Computed values

Compound & Space group & measured & Method & Result \\
\hline
Nb5In4CuO20 & P2/c, monoclinic & - & r2SCAN & G-modulus 68 GPa; Young's modulus 181 GPa \\
Al5C3N & P63/mmc & Al5C3N (P63mc): density 3.039 g/cm³ (X-ray density, X-ray diffraction) & r2SCAN & G-modulus 124 GPa; Young's modulus 303 GPa; Poisson's ratio σ 0.22; ρ_calc 3.08 g/cm3; bulk modulus 180 GPa; universal elastic anisotropy (A_U) 0.06 \\
chalcopyrite LiGaTe2 & I-42d & - & r²SCAN+rVV10 & G-modulus 14 GPa; Young's modulus 37 GPa \\
Al12Fe7 & P-1, triclinic & - & r2SCAN & G-modulus 74 GPa; Young's modulus 186 GPa \\
AuMgCa4 & F-43m, cubic & - & r2SCAN & G-modulus 11.2 GPa; Young's modulus 29.7 GPa; Poisson's ratio σ 0.33; ρ_calc 3.24 g/cm3; bulk modulus 29.3 GPa; universal elastic anisotropy (A_U) 0.03 \\
C8H18MnN16O6 & P-1, triclinic & - & r²SCAN+rVV10 & G-modulus 11.0 GPa; Young's modulus 28.9 GPa; Poisson's ratio σ 0.31; ρ_calc 1.79 g/cm3; bulk modulus 19.2 GPa; universal elastic anisotropy (A_U) 6.6 \\
α-AlNaO2 & - & density 3.61 g/cm³ (α-NaFeO2 type, high-pressure form, synthesised at 110 kbar and 900 C) & r2SCAN & G-modulus 107 GPa; Young's modulus 260 GPa; Poisson's ratio σ 0.21; ρ_calc 3.62 g/cm3; bulk modulus 148 GPa; universal elastic anisotropy (A_U) 0.37 \\
Os7U4B6 & Im-3m, cubic & - & r2SCAN & G-modulus 134 GPa; Young's modulus 342 GPa \\